r²SCAN+U run on calcium magnesium nickel fluoride CaMgNiF₆ (P3̄1c), evaluated at temperature T = 300 K finished: size of cubic forces relative to harmonic forces in per cent for classical thermal motion = 21, percent of heat-carrying phonon scattering due to four-phonon processes = 7, percentage contribution of tunneling to thermal conductivity = 8
r²SCAN+SOC run on GaGeS (R3̄m) (remark: The undoped crystal's own electrons and holes change the coefficient by 10 μV/K or more up to 10¹⁸ per cm³ at 600 K and up to 10¹⁹ at 900 K, and the second set's often at heavier doping and lower temperature too. Those values, of which some even have their sign reversed, hang on the gap, and on giving electrons and holes the same relaxation time. r2SCAN usually makes a gap too narrow. HSE06 gives these bands a gap of 0.67 eV) finished: Seebeck coefficient along a at zero doping and T = 300 K = 56 uV/K, Seebeck coefficient along a at zero doping and T = 900 K = 1 uV/K, Seebeck coefficient along c at zero doping and T = 300 K = -659 uV/K, Seebeck coefficient along c at zero doping and T = 600 K = -392 uV/K, Seebeck coefficient along c at zero doping and T = 900 K = -308 uV/K
PBEsol run on ordered Sn₀.₃₇₅Ge₀.₆₂₅S (Cm), 25% unlike-species pairs, Cm ordering finished: lattice constant a = 6.794 Å, b lattice parameter = 3.860 Å, cell length c = 25.50 Å, ρ = 4.861 g cm⁻³, avg. NN distance r_NN = 2.614 Å, conventional unit-cell parameter β = 94.56 degrees
r²SCAN+rVV10 run on CuTe(001) [Pmmn]/Bi₂SiO₅(100) [Cmc2₁] finished: d_min (film–substrate) = 3.31 Å, potential step due to the interface dipole = -0.21 eV
r2SCAN run on BaNb2Xe5F22 (Fmmm) (remark: without LO-TO splitting) finished: maximum zone-center phonon frequency (no LO-TO splitting) = 674 cm⁻¹
HSE06+SOC run on titanium nickel bismuth antimonide Ti₃Ni₄Bi₂Sb₂ (I4̄2m) finished: relaxation-time-normalized electrical conductivity of the undoped crystal parallel to the a axis at 300 K = 1.6e-05 ×10¹⁸ per Ω m s, relaxation-time-normalized electrical conductivity of the undoped crystal parallel to the a axis at 600 K = 0.021 ×10¹⁸ per Ω m s, relaxation-time-normalized electrical conductivity of the undoped crystal parallel to the a axis at 900 K = 0.29 ×10¹⁸ per Ω m s, undoped conductivity σ along lattice vector c divided by scattering time τ at 300 K = 1.5e-05 ×10¹⁸ per Ω m s, undoped conductivity σ along lattice vector c divided by scattering time τ at 600 K = 0.017 ×10¹⁸ per Ω m s, undoped conductivity σ along lattice vector c divided by scattering time τ at 900 K = 0.24 ×10¹⁸ per Ω m s
r²SCAN+rVV10 run on amorphous GeSbTeSe (atomic ratio Ge:Sb:Te:Se = 22:22:32:24) (remark: a learned potential made the glass; its conductivities tend to be high) finished: minimum thermal conductivity at 300 K (Cahill-Pohl model) = 0.26 W/(m K), Cahill–Pohl κ_min in the high-temperature limit = 0.26 W/(m K), longitudinal acoustic velocity = 2.28 km s⁻¹, transverse acoustic velocity = 1.21 km s⁻¹
r²SCAN+SOC run on Ca₃BN₃ (P4/mmm), holes in the valence band (remark: The undoped crystal's own electrons and holes change the coefficient by 10 μV/K or more up to 10¹⁸ per cm³ at 900 K, and the second set's often at heavier doping and lower temperature too. Those values hang on the gap, and on giving electrons and holes the same relaxation time. r2SCAN usually makes a gap too narrow. HSE06 gives these bands a gap of 1.32 eV) finished: Seebeck coefficient at 900 K and a carrier concentration of 1e+18 cm⁻³ = 375 uV/K, Seebeck coefficient at 900 K and a carrier concentration of 1e+19 cm⁻³ = 494 uV/K, Seebeck coefficient at 900 K and a carrier concentration of 1e+20 cm⁻³ = 302 uV/K, Seebeck coefficient at 900 K and a carrier concentration of 1e+21 cm⁻³ = 110 uV/K
PET-OMat-S (machine-learned potential) run on vanadium tungsten molybdenum silicide V₂WMoSi₈ (P2/m), point defect Nb_V (site 2 of 2), 1/4 substitution finished: substitution energy E_sub = 0.06 eV
r2SCAN run on intermetallic FeRh₄Ir (Pmmm) finished: iron 3d density of states at the Fermi energy per eV per iron atom = 0.76, rhodium 4d density of states at the Fermi energy per eV per rhodium atom = 1.35, iridium 5d density of states at the Fermi energy per eV per iridium atom = 0.94
PET-MAD-S 1.6 (machine-learned potential) run on ordered Ba₀.₂₅Sr₀.₇₅Cl₂ (Pm3̄m) finished: v_t (polycrystal) = 2.095 km s⁻¹, elastic-constant Debye temperature T_D = 226.3 K
r²SCAN+rVV10 run on indium sulfide In₄S₃ (Pnnm) finished: formation energy relative to the convex hull = 21 meV per atom, energy of cohesion = 3.42 eV atom⁻¹, ρ = 5.20 g cm⁻³